Task: estimate the HSE06 result for CuCdF₆ (R3̄).
Answer: calculated band-gap energy 1.0 eV

Task: estimate the HSE06 result for RbNaLiSb (R3m).
Answer: calculated band-gap energy 0.7 eV